First-principles data

Formula	Space group	Theory	Result
rhombohedral SnCN₂	R3̄m	r²SCAN	cell volume V (hexagonal axes, 12 atoms) 194.6 Å³; volume per atom 16.22 Å³
rhombohedral KNa₂As	R3m	OFR2	cell volume V (hexagonal axes, Z = 3) 364.1 Å³
orthorhombic CdZnTe₂	Pmc2₁	PET-OMAD-S (machine-learned potential)	cell volume V 248.1 Å³; number of atoms in the cell 8
CuSbTe2	P3m1	PET-OMat-S (machine-learned potential)	cell volume V 129.1 Å³; number of atoms in the cell 4; volume per atom 32.28 Å³